Computed values

tetragonal HfO<sub>2</sub>(001)/Ruddlesden-Popper Ca<sub>3</sub>Ti<sub>2</sub>O<sub>7</sub>(100) junction
functional: r2SCAN+rVV10
work of separation W<sub>sep</sub>: 1.17 J m-2
d<sub>min</sub> (film–substrate): 2.02 Å
interfacial dipole: 2.97 eV

orthorhombic PtNi<sub>5</sub>Fe<sub>4</sub> (space group Amm2)
functional: PET-OMat-S (machine-learned potential)
formation enthalpy: -0.09 eV atom⁻¹

orthorhombic C<sub>7</sub>NClF<sub>4</sub> (space group Pca2<sub>1</sub>)
functional: r2SCAN+rVV10
nearest-neighbour bond length d(C–N): 1.16 Å
nearest-neighbour bond length d(C–F): 1.33 Å
shortest C–C distance: 1.38 Å
nearest-neighbour bond length d(C–Cl): 1.70 Å

tetragonal Pt<sub>6</sub>CrTi (space group P4/mmm)
functional: r²SCAN
μ_Ti: 0.08 μ_B
μ_Cr: 3.33 μ_B

orthorhombic Ac<sub>2</sub>BrF<sub>5</sub> (space group Immm)
functional: r2SCAN shifted to the HSE06 gap
threshold energy for direct absorption of 1 per micrometer: 6.85 eV
computed onset–gap separation (E<sub>onset</sub> − E<sub>gap</sub>): 0.17 eV
threshold energy for direct absorption of 10 per micrometer: 7.42 eV
direct absorption coefficient at 589 nm: 0.00 per μm
ideal solar cell efficiency for a 0.5 μm thick absorber with direct absorption only: 0.0 %

triclinic Sb<sub>3</sub>O<sub>6</sub>B (space group P-1)
functional: HSE06
computed bandgap: 4.57 eV

ZB InP, Be on the In site paired with the In vacancy
functional: HSE06
remark: Be_In–v_In(0) can rearrange into a lower defect; the host may rearrange around Be_In–v_In(0); Be_In–v_In can rearrange into a lower defect
defect magnetic moment μ in the q = 0 state: 0 μ_B

cubic C (space group Fd-3m), substitutional Si atom paired with a substitutional Si atom
functional: HSE06
metastable (-/2-) double acceptor level above the valence band: 3.77 eV
metastable (-/2-) double acceptor level below the conduction band: 1.54 eV

tetragonal Fe<sub>3</sub>Bi<sub>3</sub>Sr<sub>6</sub>BaO<sub>16</sub> (space group I4mm)
functional: r2SCAN+U
formation enthalpy: -2.27 eV atom⁻¹

tetragonal NbZr<sub>2</sub>Mg (space group P4/mmm)
functional: r²SCAN
bulk modulus B<sub>0</sub>: 78 GPa

orthorhombic VAgCs<sub>2</sub>S<sub>4</sub> (space group Fddd)
functional: PBE+U
computed bandgap: 1.55 eV

monoclinic PdNi<sub>3</sub>Ti<sub>3</sub>As<sub>4</sub> (space group Pm)
functional: r²SCAN
Bader partial charge averaged over Ti sites: 1.45 e
Bader partial charge averaged over Ni sites: -0.17 e
Bader partial charge averaged over Pd sites: -0.42 e
Bader partial charge averaged over As sites: -0.86 e

rhombohedral NpLi<sub>7</sub>S<sub>6</sub> (space group R3)
functional: r²SCAN
ΔE<sub>hull</sub>: 58 meV atom⁻¹
cohesive energy (E<sub>coh</sub>): 3.85 eV atom⁻¹
crystallographic density D<sub>x</sub>: 3.06 g cm⁻³
ΔE<sub>f</sub> with SOC: -1.481 eV atom⁻¹

cubic GaAs, Mg on the Ga site paired with the H interstitial
functional: HSE06
defect magnetic moment μ in the q = 0 state: 0 μ_B
defect magnetic moment μ in the q = -2 state: 0 μ_B

monoclinic Rb<sub>5</sub>AtCl<sub>4</sub> (space group C2/m)
functional: r2SCAN+rVV10
computed minimum vertical gap between the valence and conduction bands: 3.86 eV
computed SOC-corrected band gap: 3.28 eV
computed direct gap E<sub>g</sub>,dir with spin-orbit coupling included: 3.28 eV

cubic SnSTe (space group F-43m), in the ReSTe lattice
functional: PBEsol
bulk modulus B<sub>0</sub>: 120 GPa

monoclinic HgMg<sub>2</sub>Te<sub>3</sub> (space group Cc), antisite Hg on the Mg sublattice, 4a position with (x, y, z) = (0, 0.08, 0)
functional: r2SCAN+rVV10 with HSE06 band edges
remark: further charges may be stable
(2+/0) transition level above the valence band: 0.04 eV
(2+/0) transition level below the conduction band: 2.04 eV

CsCuPS4 (space group I4/mcm)
functional: r2SCAN+rVV10
magnitude of the S quadrupole coupling constant: 27.7 MHz
highest ν<sub>NQR</sub>(S): 14.6 MHz

hexagonal VLaGe<sub>3</sub> (space group P6<sub>3</sub>/mmc)
functional: r²SCAN
remark: metallic, and in good metals electrons carry most of the heat
Pugh's ratio B/G: 1.34
v<sub>l</sub>: 5.13 km s⁻¹
shear wave velocity: 3.14 km s⁻¹
Debye-averaged speed of sound: 3.47 km s⁻¹
θ<sub>D</sub>: 382 K
amorphous limit of the lattice thermal conductivity: 0.87 W/mK

Sr2ThGe4O12 (space group P4/nbm)
functional: r²SCAN
volume per atom: 14.9 Å³/atom

τ-Al<sub>3</sub>Co<sub>20</sub>B<sub>6</sub>, (111)-oriented surface, terminated by Al over 3 B
functional: r²SCAN
work function φ: 5.18 eV

ZnSb2O6 (space group P42/mnm), O vacancy, site 4f at 0.31 0.31 0, in the growth that favours it most
functional: r2SCAN with HSE06 band edges
formation energy with the Fermi level at midgap: 0.16 eV

Sr3OSe2 (space group P-3m1)
functional: r²SCAN
volume per atom: 25.8 Å³/atom

Ti3Nb3Ge2 (space group R32)
functional: r²SCAN
4p-projected electron count per Ge site in the occupied bands: 3.1
Ge 4p-band center vs. E<sub>F</sub> (occupied states): -3.35 eV